DFT results

r²SCAN+rVV10 run on orthorhombic Ca₅Ga₂Sb₆ [Pbam] finished: principal EFG component V_zz at the Ga site = 4.45 ×10²¹ V/m², EFG asymmetry (Ga) = 0.19, abs(C_Q) for Ga = 18.4 MHz, highest nuclear quadrupole resonance frequency of gallium = 9.26 MHz
r²SCAN run on trigonal Pd₂AuSn₂ [P3̄m1] finished: principal EFG component V_zz at the Pd site = 1.60 ×10²¹ V/m², EFG asymmetry (Pd) = 0.00, abs(C_Q) for Pd = 25.5 MHz, highest nuclear quadrupole resonance frequency of palladium = 7.65 MHz, principal EFG component V_zz at the Sn site = -10.5 ×10²¹ V/m², EFG asymmetry (Sn) = 0.00
r²SCAN+U run on monoclinic AgNiPd₂O₆ [C2/m] finished: principal EFG component V_zz at the Ag site = -6.35 ×10²¹ V/m², EFG asymmetry (Ag) = 0.43, principal EFG component V_zz at the Ni site = -3.20 ×10²¹ V/m², EFG asymmetry (Ni) = 0.31, abs(C_Q) for Ni = 12.5 MHz, highest nuclear quadrupole resonance frequency of nickel = 6.37 MHz
r²SCAN+rVV10 run on monoclinic Tl₂Mg₃Cl₈ [C2/m] finished: principal EFG component V_zz at the Tl site = -9.75 ×10²¹ V/m², EFG asymmetry (Tl) = 0.13
r²SCAN run on trigonal Ba₃Zn₂NpO₉ [P3̄m1] finished: principal EFG component V_zz at the Zn site = 0.60 ×10²¹ V/m², EFG asymmetry (Zn) = 0.00, abs(C_Q) for Zn = 1.77 MHz, highest nuclear quadrupole resonance frequency of zinc = 0.531 MHz
r²SCAN+rVV10 run on rhombohedral Fr₅AgBi₂ [R3̄m] finished: principal EFG component V_zz at the Ag site = -18.8 ×10²¹ V/m², EFG asymmetry (Ag) = 0.00, principal EFG component V_zz at the Bi site = 18.6 ×10²¹ V/m², EFG asymmetry (Bi) = 0.00, abs(C_Q) for Bi = 189 MHz, highest nuclear quadrupole resonance frequency of bismuth = 31.6 MHz
r²SCAN+rVV10 run on monoclinic GeSbCl [P2/m] finished: principal EFG component V_zz at the Ge site = 13.7 ×10²¹ V/m², EFG asymmetry (Ge) = 0.18, abs(C_Q) for Ge = 64.7 MHz, highest nuclear quadrupole resonance frequency of germanium = 10.8 MHz, principal EFG component V_zz at the Sb site = -17.8 ×10²¹ V/m², EFG asymmetry (Sb) = 0.00
r²SCAN run on tetragonal BaPtZnGe₂ [I4̄m2] finished: principal EFG component V_zz at the Ba site = -2.14 ×10²¹ V/m², EFG asymmetry (Ba) = 0.00, abs(C_Q) for Ba = 12.2 MHz, highest nuclear quadrupole resonance frequency of barium = 6.10 MHz, principal EFG component V_zz at the Zn site = -0.61 ×10²¹ V/m², EFG asymmetry (Zn) = 0.00
r²SCAN run on orthorhombic WNiRhPt₃ [Cmcm] finished: principal EFG component V_zz at the W site = 8.94 ×10²¹ V/m², principal EFG component V_zz at the Ni site = -2.06 ×10²¹ V/m², EFG asymmetry (Ni) = 0.23, abs(C_Q) for Ni = 8.05 MHz, highest nuclear quadrupole resonance frequency of nickel = 4.06 MHz
r²SCAN+rVV10 run on trigonal CsAgIn₂Br₈ [P3̄] finished: principal EFG component V_zz at the In site = 0.39 ×10²¹ V/m², EFG asymmetry (In) = 0.00, abs(C_Q) for In = 7.23 MHz, highest nuclear quadrupole resonance frequency of indium = 1.20 MHz
r²SCAN run on orthorhombic Y₃Si₂ [Immm] finished: principal EFG component V_zz at the Si site = -3.43 ×10²¹ V/m²
r²SCAN+rVV10 run on tetragonal MgHg₂CdTe₄ [I4̄2m] finished: principal EFG component V_zz at the Mg site = 0.066 ×10²¹ V/m², EFG asymmetry (Mg) = 0.00, abs(C_Q) for Mg = 0.315 MHz, highest nuclear quadrupole resonance frequency of magnesium = 0.095 MHz, principal EFG component V_zz at the Cd site = 0.80 ×10²¹ V/m², EFG asymmetry (Cd) = 0.00
r²SCAN run on LuRuH4 [Ama2] finished: principal EFG component V_zz at the Lu site = 6.12 ×10²¹ V/m², EFG asymmetry (Lu) = 1, abs(C_Q) for Lu = 517 MHz, highest nuclear quadrupole resonance frequency of lutetium = 98.9 MHz, principal EFG component V_zz at the Ru site = 2.51 ×10²¹ V/m², EFG asymmetry (Ru) = 0.03
r²SCAN run on triclinic CsHgAsO₄ [P1̄] finished: principal EFG component V_zz at the Cs site = -6.63 ×10²¹ V/m², EFG asymmetry (Cs) = 0.78, abs(C_Q) for Cs = 0.550 MHz, highest nuclear quadrupole resonance frequency of cesium = 0.110 MHz, principal EFG component V_zz at the As site = -8.04 ×10²¹ V/m², EFG asymmetry (As) = 0.94
r²SCAN run on CaAl2Si2O8 [P-3c1] finished: principal EFG component V_zz at the Ca site = -0.47 ×10²¹ V/m², EFG asymmetry (Ca) = 0.00, abs(C_Q) for Ca = 0.466 MHz, highest nuclear quadrupole resonance frequency of calcium = 0.100 MHz, principal EFG component V_zz at the Al site = -1.00 ×10²¹ V/m², EFG asymmetry (Al) = 0.00
r²SCAN run on orthorhombic Li₃Sr₃Ni₄N₄ [Immm] finished: principal EFG component V_zz at the Ni site = -3.77 ×10²¹ V/m², EFG asymmetry (Ni) = 0.15, abs(C_Q) for Ni = 14.8 MHz, highest nuclear quadrupole resonance frequency of nickel = 7.40 MHz